{"compound": "SnSi2Ge3", "space_group": "Imm2", "system": "(001) plane strained biaxially by +1.2%", "method": "DFT-PBE", "energy difference ΔE with respect to the unstrained lattice [meV per atom]": 2.425, "mean biaxial stress (tension positive) [GPa]": 1.359}
{"compound": "Y2ScGaN4 (yttrium scandium gallium nitride)", "space_group": "R-3m", "method": "PET-OMAD-S (machine-learned potential)", "C44 [GPa]": 73.83, "VRH Poisson's ratio": 0.324, "longitudinal sound speed in the polycrystalline material [km/s]": 6.830, "polycrystalline transverse sound velocity [km/s]": 3.483, "elastic-constant Debye temperature TD [K]": 504.2}
{"compound": "NbNi2Be", "space_group": "R-3m", "method": "DFT (r2SCAN)", "cell volume per atom [Å^3/atom]": 11.5}
{"compound": "U2BC2", "space_group": "Cmcm", "method": "DFT (r2SCAN)", "magnetic moment per atom [Bohr magnetons per atom]": 0.00}